Calculated properties

We ran r2SCAN and r2SCAN+rVV10 on the strontium magnesium bismuth antimonide Sr₂MgBiSb (space group Cmc2₁) (remark: signs depend on the cell's orientation) and found that its electrons' part of the Pockels coefficient (r23) is 1.09 pm/V, its electrons' part of the Pockels coefficient (r42) is 1.10 pm/V, its electrons' part of the Pockels coefficient (r33) is 1.26 pm/V, its electrons' part of the Pockels coefficient (r13) is -0.36 pm/V and its electrons' part of the Pockels coefficient (r51) is -0.37 pm/V.

We ran DFT-r2SCAN on Sr₃Ru₄Sn₄ intermetallic (space group I4̄3m) and found that its permittivity at 633 nm (ε1) is 0.00 and its permittivity at 633 nm (ε2) is 12.

When Ta₂W intermetallic (space group P3̄m1) is calculated with DFT-r2SCAN, the nearest neighbours (Ta–W) is 2.79 Å.

When Sc₂GaAl₃ intermetallic (space group Pmm2) is calculated with DFT-r2SCAN, the interband ε2 (3 eV) is 18 and the interband ε2 (5 eV) is 9.3.